First-principles data

crystal & symmetry & method & square root of the a-axis mean-square displacement of Rb at 298 K [Å] & Rb rms displacement from equilibrium along b, ⟨u_b²⟩^(1/2), at 298 K [Å] & rms vibrational amplitude of rubidium in the c direction at 298 K [Å] & square root of the a-axis mean-square displacement of Na at 298 K [Å] & Na rms displacement from equilibrium along b, ⟨u_b²⟩^(1/2), at 298 K [Å] & rms vibrational amplitude of sodium in the c direction at 298 K [Å] \\
\hline
Rb₂NaMnO₄ (rubidium sodium manganese oxide) & P2₁/m, no. 11 & r2SCAN+U & 0.160 & 0.147 & 0.124 & 0.120 & 0.124 & 0.119 \\